We ran DFT-r2SCAN on monoclinic Pb$_2$O$_3$ [P2$_1$/c] and found that its lowest Γ-point phonon frequency excluding acoustic modes (imaginary reported as negative) is 40.65 cm-1, its relative permittivity ε$_r$ (electronic contribution, averaged over directions) is 6.519 and its static refractive index n(0) averaged over directions is 2.553.